Simulation summary

With DFT-PBE, we obtain for TaW2CN2 (P-6m2, No. 187) a unit cell volume (6 atoms) of 63.53 Å³.
Calculations on LuPtP (P-6m2, No. 187) with DFT (r2SCAN) yield a unit cell volume of 54.66 Å³ and a number of formula units Z of 1.
With MACE-MPA-0 (machine-learned potential), we obtain for Co5Ga6 (Immm, No. 71) a unit cell volume (Z = 2) of 280.2 Å³ and a volume per atom of 12.74 Å³.
Calculations on Sc2InC MAX phase with DFT (r2SCAN) yield a unit cell volume of 148.5 Å³ and a number of atoms in the cell of 8.
Calculations on WSe3 (P6/mmm, No. 191) with DFT (r2SCAN) yield a unit cell volume (Z = 3) of 386.0 Å³.
With EAM (force field), we obtain for WMoAl10 (P312, No. 149) a unit cell volume of 203.8 Å³ and a number of formula units Z of 1.
Calculations on Cd3HgSeTe3 (R3m, No. 160) with PET-MAD-S 1.6 (machine-learned potential) yield a unit cell volume (hexagonal axes, 24 atoms) of 808.7 Å³ and a volume per atom of 33.69 Å³.
Calculations on ZnGeP2 (I-4, No. 82) with DFT (r2SCAN) yield a unit cell volume of 2231 Å³ and a number of formula units Z of 28.